Calculated properties

Task: estimate the r2SCAN meta-GGA result for Li2Pt(OH)6 (P21/c).
Answer: atomization energy per atom with SOC 3.87 eV atom⁻¹

Q: What does r2SCAN meta-GGA give for monoclinic PtScF7 (P2_1/c)?
A: The atomization energy per atom with SOC is 4.43 eV atom⁻¹.

Task: estimate the r2SCAN meta-GGA result for monoclinic Ta12WO33 (C2).
Answer: atomization energy per atom with SOC 7.19 eV atom⁻¹

Q: What does r2SCAN meta-GGA give for K3Na2IrO6 (C2/m)?
A: The atomization energy per atom with SOC is 3.73 eV atom⁻¹.

Q: What does r2SCAN meta-GGA give for tetragonal La2ScPt2 (P4/mbm)?
A: The atomization energy per atom with SOC is 5.40 eV atom⁻¹.

Task: estimate the r2SCAN meta-GGA result for rhombohedral Na3PtSc3O8 (R-3m).
Answer: atomization energy per atom with SOC 5.52 eV atom⁻¹

Task: estimate the r2SCAN meta-GGA result for orthorhombic tantalum pentoxide (Pmmn).
Answer: atomization energy per atom with SOC 7.25 eV atom⁻¹
In the lab, Ta2O5 (rhombic) shows a cohesive energy of 7.1745 eV per atom (0 K).

Task: estimate the r2SCAN meta-GGA result for triclinic lithium lanthanum tungstate (P-1).
Answer: atomization energy per atom with SOC 6.35 eV atom⁻¹

Q: What does r²SCAN+rVV10 give for trigonal RbLiPtCl6 (P312)?
A: The atomization energy per atom with SOC is 3.14 eV atom⁻¹.